Simulation summary

Sc$_{6}$Ga$_{2}$O in Fm-3m, no. 225
functional: MACE-MPA-0 (machine-learned potential)
volume of the conventional unit cell (36 atoms): 675.3 Å³

TiW$_{3}$ in P4/mmm, no. 123
functional: AM05
unit cell volume: 62.49 Å³
number of formula units Z: 1
volume per atom: 15.62 Å³

VCr$_{3}$Si in R3m, no. 160
functional: r2SCAN
volume of the conventional unit cell (hexagonal axes, 15 atoms): 185.5 Å³
volume per atom: 12.37 Å³

TaNbCo$_{3}$Cu in R3m, no. 160
functional: vdW-DF2
unit cell volume (hexagonal axes): 247.5 Å³
number of atoms in the cell: 18